First-principles data

monoclinic ordered Mg₀.₂₅Cd₀.₂₅Zn₀.₅O [Cm] by PBE => unit cell volume 214.0 Å³, number of atoms in the cell 16, volume per atom 13.37 Å³
monoclinic Cu₈Ag₆PtNi [Pm] by PET-OMAD-S (machine-learned potential) => unit cell volume 218.1 Å³, number of formula units Z 1
tetragonal AlZnAg₆ [P4/mmm] by r2SCAN => unit cell volume (8 atoms) 132.6 Å³
K2NiF4-type ZrSr₂O₄ by r2SCAN => unit cell volume 217.3 Å³, number of formula units Z 2
orthorhombic WMo₃S₈ [Pmm2] by CHGNet 0.3.0+D3(BJ) (machine-learned potential) => unit cell volume 210.6 Å³, number of formula units Z 1
Cd5S2Se3 [R3m] by HSE06 => unit cell volume (hexagonal axes, 30 atoms) 826.5 Å³
trigonal PbLi₂Se₂ [P-3m1] by r2SCAN => unit cell volume 114.5 Å³, number of formula units Z 1
triclinic GaAlZnSeTe₃ [P1] by HSE06 => unit cell volume 205.2 Å³, number of formula units Z 1
ScSBr [F-43m] by PBEsol => unit cell volume 1227 Å³, number of formula units Z 16
tetragonal SnCu₃O [P-4m2] by PET-OMat-S (machine-learned potential) => unit cell volume (Z = 1) 74.72 Å³
monoclinic Hg₃SO₄ [Cm] by r²SCAN+rVV10 => unit cell volume (16 atoms) 280.2 Å³, volume per atom 17.51 Å³
Bi2TeS2 [Pnma] by r²SCAN+rVV10 => unit cell volume (20 atoms) 598.4 Å³
CaZnO2 [I41/amd] by LAK => unit cell volume (16 atoms) 196.0 Å³
trigonal BaSi2 [P-3m1] by r2SCAN => unit cell volume 76.56 Å³, number of atoms in the cell 3
Pb2HfTiO6 [I4mm] by PBE => unit cell volume (20 atoms) 277.3 Å³
monoclinic GaBr₃ [P2₁/c] by r2SCAN => unit cell volume 558.1 Å³, number of atoms in the cell 16
rhombohedral Co₃Li₂F₈ [R-3m] by rev-vdW-DF2 => unit cell volume (hexagonal axes, 39 atoms) 449.8 Å³, volume per atom 11.53 Å³
orthorhombic Cd₃CTe [Pmmm] by RPBE => unit cell volume (Z = 1) 122.4 Å³
tetragonal BiGaPt₂Zr₂ [I-42d] by PET-OMAD-S (machine-learned potential) => unit cell volume 501.9 Å³, number of formula units Z 4
orthorhombic ZnLi₂SiO₄ [Pmn2₁] by r2SCAN => unit cell volume (16 atoms) 161.0 Å³
BiAu8O4(AsO4)7 [C2] by r2SCAN => unit cell volume (96 atoms) 1520 Å³, volume per atom 15.83 Å³
SnGe3Si6 [Imm2] by PBEsol => unit cell volume 440.1 Å³, number of formula units Z 2
orthorhombic AsSCl [Pnma] by r²SCAN+rVV10 => unit cell volume 266.5 Å³, number of formula units Z 4
trigonal Ag₃Y₂Ca [P-3m1] by r2SCAN => unit cell volume (Z = 2) 288.7 Å³
trigonal PbRbAs [P3m1] by r²SCAN+rVV10 => unit cell volume (3 atoms) 104.1 Å³, volume per atom 34.70 Å³
Mg2Rh3Si [R-3m] by r2SCAN => unit cell volume (hexagonal axes) 274.3 Å³, number of formula units Z 3
triclinic Bi₂I₅Br [P1] by SCAN+rVV10 => unit cell volume 334.8 Å³, number of formula units Z 1
AgCu2Sn [Pmm2] by PET-OMat-S (machine-learned potential) => unit cell volume 130.0 Å³, number of atoms in the cell 8
monoclinic Au₅Ta [C2/m] by r2SCAN => unit cell volume (12 atoms) 211.7 Å³, volume per atom 17.64 Å³
tetragonal AuSr₂LiO₄ [P4/mmm] by r2SCAN => unit cell volume 111.7 Å³, number of atoms in the cell 8
Ag2Al3 [C2/m] by r2SCAN => unit cell volume (10 atoms) 163.2 Å³, volume per atom 16.32 Å³
D022-Ga₃Ti by PBEsol => unit cell volume (Z = 2) 121.6 Å³